DFT results

orthorhombic PdGe; PBEsol; unit-cell volume (8 atoms): 126.5 Å³
Nb4Ni (space group Fmmm); vdW-DF2; unit-cell volume (20 atoms): 354.6 Å³; volume per atom: 17.73 Å³
CuFeBi (space group P4/nmm, no. 129); r²SCAN; unit-cell volume: 105.3 Å³; number of formula units Z: 2; volume per atom: 17.56 Å³
W2VMoC4 (space group R3m); r²SCAN; unit-cell volume (hexagonal axes, 24 atoms): 241.0 Å³; volume per atom: 10.04 Å³
Hf7Co2As2 (space group Imm2); r²SCAN; unit-cell volume (Z = 2): 413.6 Å³; volume per atom: 18.80 Å³
Ca₃Ir₃In (space group Cmcm, no. 63); r²SCAN; unit-cell volume: 630.8 Å³; number of atoms in the cell: 28; volume per atom: 22.53 Å³
Ba₄CuZn (space group P4/mmm, no. 123); HSE03+SOC; unit-cell volume (6 atoms): 259.2 Å³
Mg₃AuAg₂ (space group P4/mmm, no. 123); EAM (force field); unit-cell volume: 116.8 Å³; number of formula units Z: 1
CrTa₂O₅N (space group P2₁, no. 4); r2SCAN+U; unit-cell volume (Z = 2): 202.5 Å³
rock salt ZrSe; r²SCAN; unit-cell volume (Z = 4): 164.0 Å³
Ta7Ir (space group I4/mmm); r²SCAN; unit-cell volume (16 atoms): 277.4 Å³; volume per atom: 17.34 Å³
ScZnIn (space group P63mc); r²SCAN; unit-cell volume (6 atoms): 120.5 Å³
Na6Cu3Ti2GeO12 (space group Pc); r2SCAN+U; unit-cell volume: 651.8 Å³; number of formula units Z: 2; volume per atom: 13.58 Å³
C₁₃H₁₀CdFNO₅ (space group P1̄, no. 2); r2SCAN+rVV10; unit-cell volume: 632.4 Å³; number of atoms in the cell: 62
PbCdSn₂Se₄ (space group Pmmm, no. 47); optB88-vdW; unit-cell volume: 217.5 Å³; number of formula units Z: 1
Cd₄MgS₅ (space group I4̄m2, no. 119); SevenNet-l3i5 (machine-learned potential); unit-cell volume: 510.7 Å³; number of atoms in the cell: 20; volume per atom: 25.53 Å³
Mn₈Si (space group R3̄, no. 148); r²SCAN; unit-cell volume (hexagonal axes, Z = 6): 775.4 Å³
o-CsCu₅S₃; PBE; unit-cell volume: 347.9 Å³; number of atoms in the cell: 18; volume per atom: 19.33 Å³
CuAuInAlSe₄ (space group I4̄, no. 82); HSE06+D3; unit-cell volume: 375.8 Å³; number of formula units Z: 2; volume per atom: 23.49 Å³
rutile GeO₂; PBE; unit-cell volume (6 atoms): 59.32 Å³
CdCo₁₆Ge₇O₃₂ (space group P4̄3m, no. 215); r2SCAN+U; unit-cell volume: 588.6 Å³; number of formula units Z: 1; volume per atom: 10.51 Å³
ZnIn₂Se₂S₂ (space group Cmm2, no. 35); PET-OMat-S (machine-learned potential); unit-cell volume: 371.4 Å³; number of formula units Z: 2
BaHgPbSe3 (space group P-6); PET-OMat-S (machine-learned potential); unit-cell volume (Z = 1): 254.1 Å³
Hg4S2SeTe (space group Amm2); PET-OMat-S (machine-learned potential); unit-cell volume: 485.5 Å³; number of atoms in the cell: 16
Li₄Cu₂Te₃ (space group I4/mmm, no. 139); r2SCAN+rVV10; unit-cell volume: 376.4 Å³; number of formula units Z: 2
rock salt ScN; SCAN; unit-cell volume (8 atoms): 91.04 Å³
La5Zn3 (space group P63/mcm); PBEsol; unit-cell volume: 452.3 Å³; number of atoms in the cell: 16; volume per atom: 28.27 Å³
PbAu₂O₄ (space group I4₁/a, no. 88); PBE; unit-cell volume (Z = 4): 416.6 Å³
Sn₅Se₄Te (space group R3̄m, no. 166); PBEsol; unit-cell volume (hexagonal axes): 815.9 Å³; number of atoms in the cell: 30
VMo₂CrO₆ (space group R3, no. 146); PBEsol; unit-cell volume (hexagonal axes, 30 atoms): 288.7 Å³; volume per atom: 9.624 Å³
ScLuAl₂O₆ (space group P3̄m1, no. 164); PET-OMat-S+D3(BJ) (machine-learned potential); unit-cell volume: 108.2 Å³; number of formula units Z: 1
MnVO₄ (space group P1̄, no. 2); PBE; unit-cell volume (Z = 2): 122.9 Å³